Simulation summary

4H-SiC/amorphous P<sub>2</sub>Zr<sub>2</sub>O<sub>9</sub> interface; r2SCAN with hybrid band edges (remark: a learned potential made the glass); valence band offset (barrier for holes): 2.59 eV
(NO2)IrF6 (space group Cmmm); r2SCAN+rVV10; energy above hull (E<sub>hull</sub>): 0.0 meV atom⁻¹; crystal binding energy relative to isolated atoms: 3.61 eV per atom; mass per unit volume: 4.70 g/cc; SOC-corrected formation energy: -1.296 eV per atom
Gd<sub>2</sub>CuO<sub>4</sub> (space group I4/mmm, #139); DFT-r2SCAN; G: 68.3 GPa; tensile modulus: 179 GPa; transverse contraction ratio: 0.31; mass per unit volume: 8.22 g/cc; K: 154 GPa; A^U: 1.8
Pm-3m SrTiO3(100) on Cm InGa3N4(010) [wurtzite (11-20)]; r2SCAN+rVV10; interfacial work of separation: 2.37 J/m^2; smallest cross-interface atomic separation: 1.95 angstrom; interface dipole potential: -0.23 eV
Mg<sub>6</sub>PdAu<sub>5</sub> (space group Immm, #71); DFT-r2SCAN; real relative permittivity (n² − k²) at 633 nm: -26; imaginary part of the dielectric function at 633 nm: 15
MgCd<sub>2</sub>Zn<sub>2</sub>O<sub>5</sub> (space group Cm, #8); AM05; V/N: 13.6 Å3/atom
As<sub>3</sub>Sb<sub>2</sub>Te<sub>5</sub> glass; r2SCAN with HSE06's shift (remark: a learned potential made the glass); index of refraction at 1550 nm: 4.848
Sr2NbMoO6 (space group P21/c); r2SCAN+U; 44 component of the elastic stiffness tensor in Voigt notation: 77.0 GPa; 55 component of the elastic stiffness tensor in Voigt notation: 74.0 GPa; 66 component of the elastic stiffness tensor in Voigt notation: 102 GPa; 15 component of the elastic stiffness tensor in Voigt notation: 2.0 GPa; 25 component of the elastic stiffness tensor in Voigt notation: 3.9 GPa; 35 component of the elastic stiffness tensor in Voigt notation: -6.6 GPa
Ta<sub>3</sub>Mo<sub>2</sub>Ir (space group P4/mmm, #123); DFT-r2SCAN; electronic density of states at the Fermi level N(E<sub>F</sub>): 0.67 per eV per atom
CuV<sub>4</sub>O<sub>11</sub> (space group Cm, #8); DFT-r2SCAN; magnetic Curie temperature: 3.3 K; magnetic ordering temperature in the mean-field approximation: 13 K; Weiss temperature: 13 K; magnon bandwidth: 13 meV
Sn<sub>2</sub>Ge<sub>6</sub>SeS<sub>3</sub>Te<sub>4</sub> (space group Pm, #6); GW (G0W0@PBEsol) (remark: doubtful: the k-points may have missed a band edge, or a crossing of bands); theoretical band gap: 0.32 eV
CaZn<sub>2</sub>P<sub>2</sub> (space group P-3m1, #164); r2SCAN + SOC (remark: The undoped crystal's own electrons and holes change the coefficient by 10 μV/K or more up to 10¹⁸ per cm³ at 900 K, and the second set's often at heavier doping and lower temperature too. Those values hang on the gap, and on giving electrons and holes the same relaxation time. r2SCAN usually makes a gap too narrow. HSE06 gives these bands a gap of 1.51 eV); intrinsic Seebeck coefficient along the a axis at 600 K: -260 μV/K; intrinsic Seebeck coefficient along the a axis at 900 K: -213 μV/K; thermopower S (undoped, c direction, 600 K): 493 μV/K; thermopower S (undoped, c direction, 900 K): 429 μV/K